Calculated properties

monoclinic NpSc2NiO8 (space group C2/m) was studied in r2SCAN+U, where its energy above the convex hull equals 126 meV per atom, its mass density equals 5.90 g/cm³ and its formation energy per atom including spin-orbit coupling equals -2.817 eV per atom.
orthorhombic Ru3TaY2 (space group Cmmm) was studied in r2SCAN, where its density of states at the Fermi energy including spin-orbit interaction equals 0.28 per eV per atom and its atomisation energy per atom including spin-orbit effects equals 6.08 eV per atom.
Ir2MoIn (space group P4/mmm) was studied in r2SCAN, where its unscreened Drude plasma energy equals 6.33 eV, its lowest-energy plasmon equals 13.20 eV, its plasmonic quality factor −ε1/ε2 at 633 nm equals 0.06, its solar absorptivity of the opaque material equals 37 %, its daylight transmittance of a 10 nm film equals 17 % and its hyperbolic spectral bandwidth Δ(ħω) equals 0.00 eV.
Within PBEsol, tetragonal Pb2Co (space group I4/mcm) is found to have a single-crystal elastic constant C33 of 148.7 GPa, a single-crystal elastic constant C44 of 24.59 GPa, a highest Γ-point phonon frequency of the simulation cell of 159.6 cm^-1, a VRH Poisson's ratio of 0.319, a vL (polycrystal) of 3.259 km s⁻¹ and a transverse sound velocity vt of the polycrystalline aggregate of 1.679 km s⁻¹.
Within r2SCAN+U, trigonal UCdCsI6 (space group P312) is found to have a volume magnetization μ0M of 0.074 T.
rhombohedral Al2P2Se6 (space group R3) was studied in r2SCAN+rVV10 shifted to the HSE06 gap, where its long-wavelength refractive index equals 3.11, its ε_inf equals 9.64, its index of refraction n for 589 nm light equals 4.03, its birefringence Δn at long wavelengths equals 0.676, its Δn at 589 nm equals 1.579 and its threshold energy for direct absorption of 1 per micrometer equals 1.68 eV.
Within HSE06, monoclinic Mo2NbTa (space group C2/m) (remark: without LO-TO splitting) is found to have a highest phonon wavenumber at q = 0 (without LO–TO splitting) of 247 cm^-1.
TlCrSnS4 (space group Pm) was studied in r2SCAN+rVV10, where its electron DOS mass mde equals 0.69 m_e, its conduction band effective density of states Nc at 300 K equals 1.4e+19 cm⁻³, its energy separation to the next conduction band of the same spin equals 0.91 eV, its mh* equals 1.1 m_e, its density of states effective mass of holes equals 1.8 m_e and its VB effective density of states at 300 K equals 6.2e+19 cm⁻³.
Within r2SCAN+rVV10, a-Hf-Al-Zr-Si-O (cation ratio Hf:Al:Zr:Si = 60:16:16:8) (remark: a learned potential made the glass; this method failed its lab check; its conductivities tend to be low) is found to have an Allen–Feldman κ at 100 K of 0.387 W m⁻¹ K⁻¹, an Allen–Feldman κ at 150 K of 0.550 W m⁻¹ K⁻¹, an Allen–Feldman κ at 200 K of 0.678 W m⁻¹ K⁻¹, an Allen–Feldman κ at 250 K of 0.773 W m⁻¹ K⁻¹, an Allen–Feldman κ at 400 K of 0.930 W m⁻¹ K⁻¹ and an Allen–Feldman κ at 500 K of 0.979 W m⁻¹ K⁻¹.
orthorhombic GaCu2PrSr2O7 (space group Ima2) was studied in r2SCAN+U, where its minimum Ga–O interatomic distance equals 1.83 Å, its minimum Cu–O interatomic distance equals 1.95 Å, its minimum Pr–O interatomic distance equals 2.47 Å and its minimum Sr–O interatomic distance equals 2.47 Å.
Within HSE06, Ca replacing Si (Ca_Si) in a-SiN1.333 (remark: this method failed its lab check in oxides; a learned potential made the glass; the carrier often lies away from the defect) is found to have a std. dev. of the 0/-2 charge transition level (above VBM, over sites) of 0.68 eV.
tetragonal HgCdTe2 (001) [zincblende (100)]/cubic CdTe (100) was studied in r2SCAN+rVV10, where its work of separation equals 1.40 J/m², its shortest interfacial contact distance equals 2.82 Å and its interface dipole equals -0.07 eV.